{"compound": "rhombohedral Mg₂O₆SrTe", "space_group": "R3̄, no. 148", "method": "r²SCAN", "lowest optical phonon at the zone centre (negative if imaginary) [cm⁻¹]": 103.2, "mean electronic relative permittivity": 3.193, "long-wavelength refractive index (mean over directions)": 1.787}
{"compound": "InRu2O6", "space_group": "P42/mnm", "system": "double counting: following, bands: r2scan, kelvin: 600", "method": "r2SCAN+DMFT at 600 K", "magnetic ions' share of the states at the poorer edge of the gap by DMFT, taken as 0 if there is no gap or a wide band sets it [%]": 0.00}
{"compound": "tetragonal Ga₂S₂Te", "space_group": "I4₁md, no. 109", "system": "-3% uniaxial strain parallel to [100]", "method": "WC", "energy relative to the unstrained cell [meV/atom]": 4.070, "uniaxial stress, positive in tension [GPa]": -1.627}
{"compound": "monoclinic O₇S₂Sr₂", "space_group": "Cm, no. 8", "method": "r²SCAN", "electron Frohlich coupling": 5.95, "hole Frohlich coupling": 13.6, "mean longitudinal polar phonon [meV]": 45}
{"compound": "CdSiCl6", "space_group": "R-3", "method": "SG4", "volume [Å³ per atom]": 22.0}
{"compound": "cubic Ba₂IrMgO₆", "space_group": "Fm3̄m, no. 225", "method": "r²SCAN", "Curie Weiss temperature [K]": -329}
{"compound": "hexagonal Au₂CaSn", "space_group": "P6₃/mmc, no. 194", "method": "r²SCAN", "absorption of a small sphere in water (400 to 700 nm) [μm²/μm³]": 26, "absorption of a small sphere in water (700 to 1350 nm) [μm²/μm³]": 4.2}
{"compound": "tetragonal As₂Ca₆NO", "space_group": "P4/mmm, no. 123", "method": "r²SCAN", "bulk modulus [GPa]": 63}